Calculations on Li2HfZn3 [P4/mmm, No. 123] with DFT (PBEsol) yield a cell volume V of 90.16 Å³ and a number of atoms in the cell of 6.
Calculations on LaPS3 [Pna2_1, No. 33] with r2SCAN meta-GGA yield a cell volume V (20 atoms) of 458.4 Å³ and a volume per atom of 22.92 Å³.
Calculations on BeAg2SiSe4 [I-4, No. 82] with SCAN+rVV10 yield a cell volume of 351.5 Å³ and a number of atoms in the cell of 16.
With r2SCAN meta-GGA, we obtain for LiZr2N3 [P-3m1, No. 164] a unit cell volume of 71.34 Å³, a number of formula units Z of 1 and a volume per atom of 11.89 Å³.